Calculated properties

lanthanum monosilicide [No. 63]
functional: r²SCAN
average energy of a set of vacancies: 1.72 eV

DyCu4Hg [F-43m]
functional: r²SCAN
average energy of a set of vacancies: 1.25 eV

hexagonal Mn3Ge [No. 194]
functional: r²SCAN
average energy of a set of vacancies: 0.82 eV

MnPuGe [No. 194]
functional: r²SCAN
average energy of a set of vacancies: 1.26 eV

Pb3Co2La9 [No. 164]
functional: r²SCAN
average energy of a set of vacancies: 0.97 eV

ZnNiSc [No. 62]
functional: r²SCAN
average energy of a set of vacancies: 1.30 eV

IrNiCa [No. 74]
functional: r²SCAN
average energy of a set of vacancies: 1.60 eV

NiCa2Si3 [No. 70]
functional: GGA-PBEsol
average energy of a set of vacancies: 2.15 eV

θ-Ga2Cu
functional: r²SCAN
average energy of a set of vacancies: 0.71 eV